Simulation summary

PET-OMat-S (machine-learned potential) gives rhombohedral AlGaN2 (space group R3m) a cell volume (hexagonal axes, 12 atoms) of 134.3 Å³.
DFT (PBEsol) predicts that tetragonal CuPtCo (space group I4mm) has a cell volume (Z = 2) of 74.72 Å³ and a volume per atom of 12.45 Å³.
DFT (r2SCAN) gives monoclinic InPdBa (space group C2/m) a cell volume (12 atoms) of 352.2 Å³.
r²SCAN+U predicts that triclinic Ti3SiO6 (space group P-1) has a cell volume of 217.8 Å³, a number of formula units Z of 2 and a volume per atom of 10.89 Å³.